DFT results

r2SCAN+rVV10 with HSE06 band edges gives Nb_Hf in 1T-hafnium disulphide a unpaired electrons (charge +1) of 0.00, a unpaired electrons (charge 0) of 1 and a unpaired electrons (charge -1) of 2.
r2SCAN with HSE06 band edges gives V_O in zinc gallium oxide (Imma, no. 74) (Wyck. 8h, x/a = 0, y/b = 0.01, z/c = 0.24) (remark: further charges may be stable) a unpaired electrons (charge +2) of 0.00, a unpaired electrons (charge +1) of 1 and a unpaired electrons (charge 0) of 0.00.